First-principles data

Q: What does r²SCAN give for Ca$_2$GaVO$_6$ [P2$_1$/c]?
A: The field gradient Vzz (Ca) is -1.95 ×10²¹ V/m², the field gradient's asymmetry (Ca) is 0.65, the quadrupole coupling size (Ca) is 1.92 MHz, the highest NQR line (Ca) is 0.394 MHz, the field gradient Vzz (Ga) is -0.50 ×10²¹ V/m² and the field gradient's asymmetry (Ga) is 0.43.

Q: What does HSE give for anti-K2NiF4-type Ca$_4$As$_2$O (1 0 3) (outermost layer a half-occupied layer of Ca, subsurface As, from the bulk band edges)?
A: The surface ionization energy is 2.3 eV.

Q: What does vdW-DF3-opt2 give for PdPt [R-3m]?
A: The volume is 15 Å³/atom.

Task: estimate the r²SCAN result for SrLaIn$_6$ [P4/mmm].
Answer: resistivity times mean free path along worst axis 13.6 ×10⁻¹⁶ Ω m²

Q: What does r²SCAN give for LaYbS$_3$ [Cmcm]?
A: The states at the Fermi level per eV per atom of its element (La 5d) is 0.007, the states at the Fermi level per eV per atom of its element (La 4f) is 0.005, the states at the Fermi level per eV per atom of its element (Yb 5d) is 0.006, the states at the Fermi level per eV per atom of its element (Yb 4f) is 0.59 and the states at the Fermi level per eV per atom of its element (S 3p) is 0.054.

Task: estimate the HSE result for the niobium-vacancy pair (Nb$_{\mathrm{Sn}}$–V$_{\mathrm{Sn}}$) in tetragonal rutile SnO$_2$ (remark: Nb_Sn–v_Sn(+1) can rearrange into a lower defect; the host may rearrange around Nb_Sn–v_Sn(+1); Nb_Sn–v_Sn can rearrange into a lower defect; another spin is within 0.1 eV).
Answer: net spin moment (charge +1) 0 μB

Q: What does r²SCAN give for La$_{21}$V$_8$C$_{12}$Bi$_7$ [Fm$\bar{3}$m]?
A: The nearest neighbours (V–C) is 2.01 Å, the nearest neighbours (La–C) is 2.57 Å and the nearest neighbours (La–Bi) is 3.46 Å.

Q: What does r2SCAN, quasi-harmonic to first order give for Ti3MoGa2 [P-3m1]?
A: The thermal expansion along c at 300 K by r2SCAN is 9.3 10⁻⁶/K.

Task: estimate the r2SCAN+U result for Cu$_2$NiTaO$_6$ [P1].
Answer: volume 10 Å³/atom

Task: estimate the r²SCAN result for GeC [P3m1] (at 5 GPa).
Answer: volume 12 Å³/atom

Q: What does r2SCAN+U give for Mg$_3$NiO$_4$ [Pm$\bar{3}$m]?
A: The largest atomic moment is 1.65 μB, the magnetisation is 0.00 T and the lead of parallel spins over the best other order is -138 meV per magnetic atom.

Q: What does r2SCAN+SOC give for positive charge carriers (holes) in Cd$_2$SiO$_4$ [Fddd]?
A: The Seebeck coefficient at 300 K (doping 1e+18 per cm³) is 708 μV/K, the Seebeck coefficient at 300 K (doping 1e+19 per cm³) is 511 μV/K, the Seebeck coefficient at 300 K (doping 1e+20 per cm³) is 323 μV/K and the Seebeck coefficient at 300 K (doping 1e+21 per cm³) is 180 μV/K.